DFT results

1. TiCuGa (space group P63/mmc): r²SCAN energy above hull 0.0 meV/atom, cohesive energy 4.19 eV/atom, states at Fermi level 0.61 per eV per atom, unenhanced Sommerfeld coefficient 4.29 mJ/(mol K²), density 6.98 g/cm³
2. Zr2VSe6 (space group R-3), sheet, 1 layer: PBEsol+DMFT electronic heat capacity coefficient γ 70.272 mJ/(mol K²)
3. Zr₂PdGa (space group Amm2): r²SCAN energy above hull 65 meV/atom, cohesive energy 5.22 eV/atom, states at Fermi level 0.84 per eV per atom, unenhanced Sommerfeld coefficient 7.92 mJ/(mol K²), density 7.79 g/cm³
4. amorphous Si23Te51Se26: r2SCAN+rVV10 (remark: a learned potential made the glass) vibrational entropy at 300 K 5.05 k_B per atom, zero-point energy 29.8 meV/atom
5. amorphous H31B27C23N19 at 2.721 g/cm³: r2SCAN+rVV10 (remark: a learned potential made the glass; the glass is under strong stress) vibrational entropy at 300 K 0.490 k_B per atom, zero-point energy 210 meV/atom
6. InGeSe (space group R3̄m): r2SCAN+rVV10 isochoric heat capacity (50 K) 27.3 J/(mol K), isochoric heat capacity (100 K) 50.4 J/(mol K), isochoric heat capacity (200 K) 66.6 J/(mol K), isochoric heat capacity (298 K) 70.8 J/(mol K), isochoric heat capacity (600 K) 73.8 J/(mol K), isochoric heat capacity (1000 K) 74.4 J/(mol K)
7. Zr2TiAl3 (space group P63/mmc): PBEsol+DMFT electronic heat capacity coefficient γ 18.894 mJ/(mol K²)
8. monoclinic copper germanium sulfide (Cu2GeS3) (space group Cc): r2SCAN, harmonic, at constant volume harmonic heat capacity at 298 K by r2SCAN 135.6 J/(mol K); vs measured: heat capacity = 151 J/(mol K) (300 K)
9. Mg₂Zn₃Al (space group Fmmm): r²SCAN energy above hull 73 meV/atom, cohesive energy 1.96 eV/atom, states at Fermi level 0.32 per eV per atom, unenhanced Sommerfeld coefficient 4.56 mJ/(mol K²), density 4.42 g/cm³
10. Ti₆GaSb (space group Pm3̄): r²SCAN energy above hull 18 meV/atom, cohesive energy 4.56 eV/atom, states at Fermi level 0.97 per eV per atom, unenhanced Sommerfeld coefficient 18.32 mJ/(mol K²), density 5.83 g/cm³, formation energy with spin-orbit coupling -0.376 eV/atom
11. LaYPtGa (space group Amm2): r²SCAN energy above hull 74 meV/atom, cohesive energy 5.09 eV/atom, states at Fermi level 0.63 per eV per atom, unenhanced Sommerfeld coefficient 5.96 mJ/(mol K²), density 8.21 g/cm³, formation energy with spin-orbit coupling -0.937 eV/atom
12. TaNiGa (space group F4̄3m), element: Ni: r2SCAN, harmonic ratio of the lowest phonon gap's upper edge to its lower (1 if there is no gap) by r2SCAN 1.06, zero-point energy by r2SCAN 36.4 meV per atom, vibrational entropy at 298 K by r2SCAN 87.3 J/(mol K), mean frequency of Ni's vibrations by r2SCAN 249 cm⁻¹, mean force constant of Ni by r2SCAN 225 N/m, root-mean-square displacement of Ni along one axis at 0 K by r2SCAN 0.0358 Å
13. Y₃HfN₄ (space group C2/m): a learned potential, quasi-harmonic to first order, at constant pressure, without any electrons' part, on a structure that the potential relaxed and DFT didn't heat capacity at constant pressure at 300 K by a learned potential 162.4 J/(mol K)
14. Y₂Zn₂Sn (space group P4/mbm): r²SCAN energy above hull 44 meV/atom, cohesive energy 3.48 eV/atom, states at Fermi level 0.31 per eV per atom, unenhanced Sommerfeld coefficient 3.65 mJ/(mol K²), density 6.30 g/cm³, formation energy with spin-orbit coupling -0.590 eV/atom
15. LaY₂MgAu₄ (space group R3̄m): r²SCAN energy above hull 49 meV/atom, cohesive energy 4.27 eV/atom, states at Fermi level 0.62 per eV per atom, unenhanced Sommerfeld coefficient 11.68 mJ/(mol K²), density 10.12 g/cm³, formation energy with spin-orbit coupling -0.848 eV/atom
16. B1 lanthanum antimonide (LaSb): a learned potential, quasi-harmonic to first order, at constant pressure, without any electrons' part, on a structure that the potential relaxed and DFT didn't heat capacity at constant pressure at 300 K by a learned potential 49.4 J/(mol K)